Computed values

| Formula | Symmetry | Case | Functional | Remark | Emission width at 300 K (electron capture at charge 0) [eV] |
|---|---|---|---|---|---|
| zinc-blende CdTe | F-43m | As on Te's site | DD-RSH-CAM | further charges may be stable | 0.27 |